r2SCAN+U run on Rb3U2O7 (Cmcm) finished: magnetic moment = 1.00 μB per formula unit
r2SCANh run on Cu₁₆Zn₈TiSi₇Te₁₆S₁₆ (P2, monoclinic) finished: magnetic moment = 0.00 μB per formula unit
HSE06 hybrid DFT run on La₅Nd₃O₁₂ (I2₁2₁2₁, orthorhombic) (remark: 4f moments left out) finished: magnetic moment = 0.00 μB per formula unit
r2SCAN meta-GGA run on LiCoCrF6 (P42nm) finished: magnetic moment = 0.00 μB per formula unit
r2SCAN meta-GGA run on ZrW (P321, trigonal) finished: magnetic moment = 0.00 μB per formula unit
r2SCAN+U run on LiMn₄O₈ (Cm, monoclinic) finished: magnetic moment = 5.00 μB per formula unit
DFT (PBEsol) run on CdZr₄N₆ (C2/m, monoclinic) finished: magnetic moment = 0.00 μB per formula unit
r2SCAN meta-GGA run on AgCd₃ (Pmmn, orthorhombic) finished: magnetic moment = 0.00 μB per formula unit
r2SCAN+rVV10 run on K₃Au₃Bi₂ (I-43m, cubic) finished: magnetic moment = 0.00 μB per formula unit
r2SCAN meta-GGA run on Sc₃₅IrSb₁₈P₁₈ (P3m1, trigonal) finished: magnetic moment = 0.00 μB per formula unit
r2SCAN meta-GGA run on UPdIn (P-62m, hexagonal) (remark: other calculations of this phase find no net moment) finished: magnetic moment = 2.61 μB per formula unit
r2SCAN meta-GGA run on KNa₄CuP₂ (R-3m, rhombohedral) finished: magnetic moment = 0.00 μB per formula unit
r2SCAN+rVV10 run on Ba₂Mn₂Sb₂O (P6₃/mmc, hexagonal) finished: magnetic moment = 0.00 μB per formula unit
r2SCAN meta-GGA run on CoNiSi (C2/m) finished: magnetic moment = 0.00 μB per formula unit
r2SCAN meta-GGA run on CaZnPb (P6₃/mmc, hexagonal) finished: magnetic moment = 0.00 μB per formula unit
DFT-LDA run on MnCoPdPt (Pmm2, orthorhombic) (remark: not the ground state) finished: magnetic moment = 6.06 μB per formula unit